DFT results

Within HSE06, CrOCl (chromium(III) oxychloride) in Pmmn, no. 59 is found to have a calculated monolayer band gap of 3.42 eV. Within r2SCAN+rVV10, the palladium vanadium selenide PdVSe4 in Cm, no. 8 is found to have a calculated monolayer band gap of 0.14 eV and a calculated smallest monolayer direct gap within a single spin channel of 0.25 eV. Within HSE06, the indium hafnium fluoride In2HfF6 in C2/m, no. 12 is found to have a calculated monolayer band gap of 4.53 eV. the mercury zinc fluoride Hg2ZnF8 in P-1, no. 2 was studied in r2SCAN+rVV10, where its calculated monolayer band gap equals 0.66 eV, its calculated smallest direct gap of the isolated layer equals 0.80 eV and its calculated monolayer band gap with spin-orbit coupling equals 0.64 eV. Te4O9 in R-3 was studied in HSE06, where its calculated monolayer band gap equals 4.18 eV. Within r2SCAN+rVV10, SnS (tin monosulfide) in P4/nmm, no. 129 is found to have a calculated monolayer band gap of 1.72 eV, a calculated smallest direct gap of the isolated layer of 1.76 eV and a calculated monolayer band gap with spin-orbit coupling of 1.71 eV. Ba8Ag3Au in R-3m was studied in r2SCAN+rVV10, where its calculated monolayer band gap equals 0.00 eV. the magnesium tin fluoride MgSnF4 in C2, no. 5 was studied in HSE06, where its calculated monolayer band gap equals 6.05 eV. the bismuth iridium sulfide Bi3IrS6 in P21/m, no. 11 was studied in HSE06, where its calculated monolayer band gap equals 1.49 eV. NbKOBr4 in C2, no. 5 was studied in HSE06, where its calculated monolayer band gap equals 2.75 eV. Within r2SCAN+rVV10, Ni(C2H8N2)(C2O4) in C2/m, no. 12 is found to have a calculated monolayer band gap of 2.85 eV. Within r2SCAN+rVV10, the zirconium tin fluoride ZrSnF6 in Cmme, no. 67 is found to have a calculated monolayer band gap of 5.18 eV, a calculated smallest direct gap of the isolated layer of 5.19 eV and a calculated monolayer band gap with spin-orbit coupling of 5.17 eV. NaSbI4 in C2/m, no. 12 was studied in HSE06, where its calculated monolayer band gap equals 2.40 eV.